First-principles data

tsumgallite (gallium oxide hydroxide), temp. 300 K by r2SCAN → lattice component of thermal conductivity (κl) 12 W m⁻¹ K⁻¹, isotope-pure lattice thermal conductivity (LTC) 12 W m⁻¹ K⁻¹, κL at 100 nm grain size 7.8 W m⁻¹ K⁻¹, phonon thermal diffusivity 4.0 mm²/s, CV/V 2.99 MJ/(m³ K), heat-capacity-weighted relative anharmonic linewidth (% of phonon frequency) 1.8
KSnSb [P6_3mc], temp. 600 K by r2SCAN+rVV10 → lattice component of thermal conductivity (κl) 1.1 W m⁻¹ K⁻¹, isotope-pure lattice thermal conductivity (LTC) 1.1 W m⁻¹ K⁻¹, κL at 100 nm grain size 0.83 W m⁻¹ K⁻¹, phonon thermal diffusivity 0.93 mm²/s, CV/V 1.15 MJ/(m³ K), heat-capacity-weighted relative anharmonic linewidth (% of phonon frequency) 5.3
Ge(PO4)F [Pnma], temp. 600 K by r2SCAN → lattice component of thermal conductivity (κl) 4.3 W m⁻¹ K⁻¹, isotope-pure lattice thermal conductivity (LTC) 4.3 W m⁻¹ K⁻¹, κL at 100 nm grain size 3.6 W m⁻¹ K⁻¹, phonon thermal diffusivity 1.3 mm²/s, CV/V 3.27 MJ/(m³ K), heat-capacity-weighted relative anharmonic linewidth (% of phonon frequency) 3.7
cadmium diphosphide [Pna2_1], temp. 600 K by r2SCAN → lattice component of thermal conductivity (κl) 4.2 W m⁻¹ K⁻¹, isotope-pure lattice thermal conductivity (LTC) 4.2 W m⁻¹ K⁻¹, κL at 100 nm grain size 1.8 W m⁻¹ K⁻¹, phonon thermal diffusivity 2.4 mm²/s, CV/V 1.71 MJ/(m³ K), heat-capacity-weighted relative anharmonic linewidth (% of phonon frequency) 2.5
Ba3(PSe4)(PO4) [P-1], temp. 300 K by r2SCAN → lattice component of thermal conductivity (κl) 0.43 W m⁻¹ K⁻¹, isotope-pure lattice thermal conductivity (LTC) 0.43 W m⁻¹ K⁻¹, κL at 100 nm grain size 0.41 W m⁻¹ K⁻¹, phonon thermal diffusivity 0.29 mm²/s, CV/V 1.48 MJ/(m³ K), heat-capacity-weighted relative anharmonic linewidth (% of phonon frequency) 5.9
orthorhombic basic lanthanum carbonate [P2_12_12_1], temp. 300 K by r2SCAN → lattice thermal conductivity along the c axis 1.4 W m⁻¹ K⁻¹
Ba4Zr3O10 [I4/mmm], temp. 300 K by r2SCAN → lattice component of thermal conductivity (κl) 3.0 W m⁻¹ K⁻¹, isotope-pure lattice thermal conductivity (LTC) 3.0 W m⁻¹ K⁻¹, κL at 100 nm grain size 2.6 W m⁻¹ K⁻¹, phonon thermal diffusivity 1.4 mm²/s, CV/V 2.23 MJ/(m³ K), heat-capacity-weighted relative anharmonic linewidth (% of phonon frequency) 4.7
Ca2(PO4)Cl [Pbcm], temp. 600 K by r2SCAN → lattice component of thermal conductivity (κl) 1.7 W m⁻¹ K⁻¹, isotope-pure lattice thermal conductivity (LTC) 1.7 W m⁻¹ K⁻¹, κL at 100 nm grain size 1.6 W m⁻¹ K⁻¹, phonon thermal diffusivity 0.66 mm²/s, CV/V 2.56 MJ/(m³ K), heat-capacity-weighted relative anharmonic linewidth (% of phonon frequency) 4.6
Cu2MgSiSe2S2 [Fmm2], at 600 K by r2SCAN → κ_lat (a axis) 2.8 W m⁻¹ K⁻¹, lattice contribution to the b-axis thermal conductivity 2.5 W m⁻¹ K⁻¹, lattice thermal conductivity along the c axis 2.1 W m⁻¹ K⁻¹
GdY3O6 [C2], temp. 600 K by r2SCAN → lattice component of thermal conductivity (κl) 4.9 W m⁻¹ K⁻¹, isotope-pure lattice thermal conductivity (LTC) 4.9 W m⁻¹ K⁻¹, κL at 100 nm grain size 3.2 W m⁻¹ K⁻¹, phonon thermal diffusivity 1.9 mm²/s, CV/V 2.59 MJ/(m³ K), heat-capacity-weighted relative anharmonic linewidth (% of phonon frequency) 3.1
BaV3O8 [P-1], temp. 600 K by r2SCAN+U → lattice component of thermal conductivity (κl) 1.6 W m⁻¹ K⁻¹, isotope-pure lattice thermal conductivity (LTC) 1.6 W m⁻¹ K⁻¹, κL at 100 nm grain size 1.5 W m⁻¹ K⁻¹, phonon thermal diffusivity 0.57 mm²/s, CV/V 2.83 MJ/(m³ K), heat-capacity-weighted relative anharmonic linewidth (% of phonon frequency) 6.9
MgVSi2O6 [C2/c], temp. 300 K by r2SCAN+U → κ_lat (a axis) 8.1 W m⁻¹ K⁻¹, lattice contribution to the b-axis thermal conductivity 7.5 W m⁻¹ K⁻¹, lattice thermal conductivity along the c axis 12 W m⁻¹ K⁻¹
ErBi2O4I [P4/mmm], temp. 600 K by r2SCAN → κ_lat (a axis) 3.4 W m⁻¹ K⁻¹, lattice contribution to the b-axis thermal conductivity 3.4 W m⁻¹ K⁻¹, lattice thermal conductivity along the c axis 0.74 W m⁻¹ K⁻¹
CuAlGeTe4 [I-4], at 300 K by r2SCAN+rVV10 → lattice component of thermal conductivity (κl) 5.4 W m⁻¹ K⁻¹, isotope-pure lattice thermal conductivity (LTC) 5.5 W m⁻¹ K⁻¹, κL at 100 nm grain size 3.0 W m⁻¹ K⁻¹, phonon thermal diffusivity 4.0 mm²/s, CV/V 1.35 MJ/(m³ K), heat-capacity-weighted relative anharmonic linewidth (% of phonon frequency) 1.4
Ru4Si3 [Pnma], at 600 K by r2SCAN (remark: metallic, and in good metals electrons carry most of the heat; the lattice part leaves out scattering by electrons, so may be too high) → κ_lat (a axis) 2.0 W m⁻¹ K⁻¹, lattice contribution to the b-axis thermal conductivity 2.2 W m⁻¹ K⁻¹, lattice thermal conductivity along the c axis 1.8 W m⁻¹ K⁻¹
Ba3Sc2O5S [P4/mmm], temp. 600 K by r2SCAN → κ_lat (a axis) 2.3 W m⁻¹ K⁻¹, lattice contribution to the b-axis thermal conductivity 2.3 W m⁻¹ K⁻¹, lattice thermal conductivity along the c axis 1.0 W m⁻¹ K⁻¹